First-principles data

PBEsol predicts that cubic Heusler Ni₂MnGa has a cell volume of 186.5 Å³ and a number of formula units Z of 4. PBEsol predicts that monoclinic MgAu₂SnSe₃Te (Cm) has a cell volume (Z = 2) of 440.4 Å³. r2SCAN+rVV10+SOC predicts that monoclinic Au₄Ag (C2/m) has a cell volume (10 atoms) of 170.1 Å³. SCAN gives Ta₂AlC MAX phase a cell volume of 112.5 Å³ and a number of formula units Z of 2. PBE gives rhombohedral SnSi₄C₅ (R3m) a cell volume (hexagonal axes) of 348.2 Å³ and a number of atoms in the cell of 30. PET-MAD-S 1.6 (machine-learned potential) gives triclinic Lu₄Se₅S (P-1) a cell volume of 260.1 Å³, a number of formula units Z of 1 and a volume per atom of 26.01 Å³. r2SCAN+rVV10 gives YAu2InSe5 (P-1) a cell volume of 1489 Å³, a number of atoms in the cell of 54 and a volume per atom of 27.58 Å³. rev-vdW-DF2 predicts that orthorhombic CdSnS₂ (Amm2) has a cell volume of 190.0 Å³ and a number of formula units Z of 2. SevenNet-0 (machine-learned potential) gives tetragonal TiNiAl₂ (I4/mmm) a cell volume (Z = 2) of 113.6 Å³ and a volume per atom of 14.20 Å³. PBEsol predicts that monoclinic YGa₂Si₂ (C2/m) (remark: doubtful) has a cell volume (10 atoms) of 184.8 Å³. MACE-MPA-0 (machine-learned potential) predicts that tetragonal EuRhAl₄SiGe (I4/mmm) has a cell volume of 590.0 Å³ and a number of atoms in the cell of 32. PBE gives La5Tl3 (I4/mcm) a cell volume (Z = 4) of 1066 Å³ and a volume per atom of 33.31 Å³. HSE06 predicts that In4Al4PAs7 (R3m) has a cell volume (hexagonal axes) of 1213 Å³ and a number of formula units Z of 3. PET-MAD-S 1.6 (machine-learned potential) gives orthorhombic TaMoN₂ (Pmm2) a cell volume (4 atoms) of 41.73 Å³ and a volume per atom of 10.43 Å³. r2SCAN gives cubic MnPtAs (F-43m) a cell volume (Z = 4) of 215.2 Å³. r2SCAN predicts that NbMoGaC (P63mc) has a cell volume (Z = 2) of 110.7 Å³. PBEsol predicts that triclinic KNa₃Ba₂Sn₂O₈ (P1) has a cell volume of 256.0 Å³, a number of atoms in the cell of 16 and a volume per atom of 16.00 Å³. PBEsol predicts that tetragonal Hg₂PbS₂Se (I-4m2) has a cell volume (Z = 2) of 355.0 Å³. rev-vdW-DF2 predicts that trigonal Si₄C₃Ge (P3m1) has a cell volume (Z = 1) of 106.7 Å³ and a volume per atom of 13.34 Å³. r2SCAN+rVV10 predicts that monoclinic C₆H₆S₆ (P2₁/c) has a cell volume (36 atoms) of 475.2 Å³ and a volume per atom of 13.20 Å³. GFN1-xTB (tight binding) predicts that bcc Sn has a cell volume (2 atoms) of 39.15 Å³. r2SCAN gives tetragonal CoPdSn (P4/nmm) a cell volume (Z = 2) of 98.94 Å³. r2SCAN predicts that cubic Mn₃S₄ (Fd-3m) has a cell volume (Z = 8) of 1059 Å³ and a volume per atom of 18.91 Å³. MACE-MPA-0 (machine-learned potential) gives orthorhombic K₂TaNbO₆ (Imm2) a cell volume of 268.1 Å³, a number of atoms in the cell of 20 and a volume per atom of 13.40 Å³.